First-principles data

According to r2SCAN, HfRh4Zn2Sn in P4/mmm has a plasma frequency ω_p of 3.39 eV, an rms Fermi velocity ⟨v_F²⟩^(1/2) of 5.88 ×10⁵ m/s, a figure of merit ρ_0λ of 27.0 ×10⁻¹⁶ Ω m², a min. plasma freq. of 3.28 eV, a largest principal value of ω_p of 3.61 eV and a product of bulk resistivity and mean free path (ρ_0λ) along the optimal axis of 20.1 ×10⁻¹⁶ Ω m².